Simulation summary

- monoclinic CaGe3Te4 [Pm, #6]: PBEsol (remark: without LO-TO splitting) highest Γ-point phonon frequency 188 cm-1